First-principles data

r2SCAN run on NdSF [P4/nmm] finished: electron mass (in the ab plane) = 0.31 m_e, electron mass (along c) = 0.93 m_e
r²SCAN+U run on Mn₅MgO₉F [P1] finished: mean Bader basin volume (Mg) = 4.8 Å³, mean Bader basin volume (Mn) = 7.7 Å³, mean Bader basin volume (O) = 14.1 Å³, mean Bader basin volume (F) = 14.8 Å³